Simulation summary

Compound, Space group, Theory, Result
hexagonal gadolinium oxide, "P-3m1, #164", GGA-PBEsol, cell volume V (Z = 1) 69.37 Å³; volume per atom 13.87 Å³
zinc-blende GaSb, F-43m, LDA, unit cell volume (8 atoms) 222.1 Å³; volume per atom 27.76 Å³
HgMgS4Zn2, "I-42m, #121", PET-OMat-S+D3(BJ) (machine-learned potential), volume of the conventional unit cell 345.6 Å³; number of formula units Z 2
Mg2C, Fm-3m, LDA, cell volume (Z = 4) 153.9 Å³
KN6PSi2Sr2, "P2_1/c, #14", GGA-PBEsol, cell volume (Z = 4) 665.3 Å³
Au3Ca2InZn4, "P-4m2, #115", r²SCAN, unit cell volume (Z = 1) 203.6 Å³
V(NH3)3F3, P21/c, r2SCAN+U+rVV10, unit-cell volume 526.1 Å³; number of formula units Z 4
BiSbTe3, "R3m, #160", PET-MAD-S 1.6+D3(BJ) (machine-learned potential), volume of the unit cell (hexagonal axes) 508.8 Å³; number of formula units Z 3
ClO3F, R3m, r2SCAN+rVV10, unit-cell volume (hexagonal axes) 235.8 Å³; number of atoms in the cell 15
BiSbSe3, "R3m, #160", PBE+D3(BJ), conventional cell volume (hexagonal axes) 407.9 Å³; number of formula units Z 3
Au6InPt, "I4/mmm, #139", GGA-PBEsol, unit cell volume (Z = 2) 273.5 Å³
B19 PdTi, "Pmma, #51", HISS, conventional cell volume 61.25 Å³; number of atoms in the cell 4
InRhO3, Pnma, HSE06, cell volume V 217.6 Å³; number of formula units Z 4; volume per atom 10.88 Å³
hcp technetium, -, GGA-PBE, volume of the conventional unit cell 29.13 Å³; number of atoms in the cell 2
La3Ti2Ge4N11, Pba2, r²SCAN, unit cell volume 583.6 Å³; number of atoms in the cell 40
Cd2Pb3Se2Te3, "R3m, #160", r²SCAN, unit cell volume (hexagonal axes) 896.4 Å³; number of formula units Z 3
AsBrMgTe2, "C2/m, #12", HSE06, unit cell volume 616.9 Å³; number of formula units Z 4; volume per atom 30.84 Å³
LuPtSn, "P-62m, #189", PET-OMat-S (machine-learned potential), unit-cell volume 190.9 Å³; number of atoms in the cell 9
BScSiV2, "Cmcm, #63", GGA-PBE, cell volume (20 atoms) 291.6 Å³; volume per atom 14.58 Å³
InIr4LiO8, "F-43m, #216", MACE-MPA-0 (machine-learned potential), conventional cell volume 688.9 Å³; number of atoms in the cell 56; volume per atom 12.30 Å³
Na4Zr3O8, P4132, r²SCAN, unit cell volume (Z = 4) 802.8 Å³
AuBaNSr, "Cmcm, #63", r²SCAN, volume of the unit cell 407.8 Å³; number of atoms in the cell 16; volume per atom 25.49 Å³
CSi2, "P-3m1, #164", PET-MAD-S 1.6 (machine-learned potential), conventional cell volume 78.67 Å³; number of formula units Z 2; volume per atom 13.11 Å³
zinc metagermanate, "C2/c, #15", r²SCAN, cell volume (40 atoms) 416.8 Å³